First-principles data

monoclinic SbB<sub>3</sub>O<sub>6</sub> (space group C2)
functional: HSE06
total spin moment: 0.00 μB per formula unit

BaSi6 (space group Cmcm)
functional: r2SCAN+rVV10
net magnetic moment: 0.00 μB/formula unit

tetragonal CrNi<sub>2</sub>Ga (space group P4/mmm)
functional: PBEsol+SOC
remark: another spin order may be lower
net magnetic moment: 3.59 μB/formula unit

trigonal Hf<sub>2</sub>CrN (space group P-3m1)
functional: r2SCAN
net magnetic moment per formula unit: 0.00 μB

orthorhombic Mg<sub>6</sub>GeTe<sub>8</sub> (space group Imm2)
functional: r2SCAN+rVV10
total magnetic moment per formula unit: 0.00 μB

tetragonal Fe<sub>2</sub>CoPt (space group P4mm)
functional: PBEsol
remark: another spin order may be lower
total spin moment: 7.46 μB per formula unit

monoclinic YThSi<sub>2</sub> (space group P2<sub>1</sub>/m)
functional: r2SCAN
magnetic moment: 0.00 μB/formula unit

RePS (space group P21/c)
functional: r2SCAN
net moment: 0.00 μB/formula unit

orthorhombic hafnium oxide (space group Pnma)
functional: r2SCAN
net magnetic moment: 0.00 μB/formula unit

CuGe2Sb2 (space group P3)
functional: r2SCAN+rVV10
net magnetic moment: 0.00 μB/formula unit

LiScNiGa (space group F-43m)
functional: r2SCAN
magnetic moment per formula unit: 0.00 μB

RhNi2Co3 (space group P4/mmm)
functional: PBEsol+SOC
remark: another spin order may be lower
net moment: 7.09 μB per formula unit

monoclinic Fe<sub>3</sub>Ir<sub>8</sub> (space group C2/m)
functional: PBEsol
magnetic moment per formula unit: 6.97 μB

trigonal Ba<sub>3</sub>In<sub>2</sub>NpO<sub>9</sub> (space group P-3m1)
functional: r2SCAN
total spin moment: 0.00 μB per formula unit

chalcopyrite MgSiAs2 (space group I-42d)
functional: HSE06
net magnetic moment: 0.00 μB/formula unit

Al5Co2IrNiRu (space group Amm2)
functional: optB88-vdW
magnetic moment: 0.00 μB per formula unit